Rh₈Mg₃Y [R3m, rhombohedral] | r²SCAN | resistivity × MFP, worst axis: 11.1 ×10⁻¹⁶ Ω m²
Tc2O3F3 [R-3] | r²SCAN | resistivity × MFP, worst axis: 271 ×10⁻¹⁶ Ω m²
YTiNi [P4/nmm] | r²SCAN | resistivity × MFP, worst axis: 15.5 ×10⁻¹⁶ Ω m²
La2Pd5Cu2 [P4/mmm] | r²SCAN | resistivity × MFP, worst axis: 24.1 ×10⁻¹⁶ Ω m²